Calculated properties

Formula & Space group & Theory & Result \\
\hline
Hf2NTe & Pmm2, orthorhombic & PBE & unit cell volume 71.95 Å³; number of atoms in the cell 4 \\
Ni2N & Pbcn, orthorhombic & r2SCAN & unit cell volume 112.3 Å³; number of formula units Z 4 \\
ordered Rb0.5Na0.5Bi & P4/mmm, tetragonal & r2SCAN+rVV10 & unit cell volume 126.0 Å³; number of atoms in the cell 4 \\
Sc4AlBN6 & P3m1, trigonal & PBEsol & unit cell volume 147.1 Å³; number of atoms in the cell 12 \\
IrSb & F-43m, cubic & TM & unit cell volume (8 atoms) 199.3 Å³ \\
BaZnOTe & Cmcm, orthorhombic & PET-MAD-S 1.6+D3(BJ) (machine-learned potential) & unit cell volume 366.0 Å³; number of atoms in the cell 16 \\
ferroelectric LiTaO3 & R3c & PET-OMAD-S+D3(BJ) (machine-learned potential) & unit cell volume (hexagonal axes) 307.1 Å³; number of formula units Z 6; volume per atom 10.24 Å³ \\
ordered PbS0.5Se0.5 & P4/mmm, tetragonal & PBE & unit cell volume (4 atoms) 114.1 Å³ \\
Rb4CsH5 & R-3m & HSE06 & unit cell volume (hexagonal axes) 849.9 Å³; number of formula units Z 3; volume per atom 28.33 Å³ \\
SrLaO2(O2) & Cm & r2SCAN & unit cell volume (Z = 2) 199.0 Å³ \\
cubic CaSiO3 perovskite & - & WC & unit cell volume 46.12 Å³; number of formula units Z 1 \\
CrIr & Pmma, orthorhombic & AM05 & unit cell volume 50.23 Å³; number of atoms in the cell 4; volume per atom 12.56 Å³ \\
In2NP & Pmm2 & optB86b-vdW & unit cell volume (12 atoms) 243.3 Å³ \\
Sr2NiAuN & P4/mmm, tetragonal & r2SCAN+SOC & unit cell volume (Z = 1) 103.6 Å³; volume per atom 20.71 Å³ \\
LuTaO4 & P21/c & SevenNet-0 (machine-learned potential) & unit cell volume 300.3 Å³; number of formula units Z 4; volume per atom 12.51 Å³ \\
BeAs & I41/amd, tetragonal & r2SCAN & unit cell volume 521.3 Å³; number of atoms in the cell 32 \\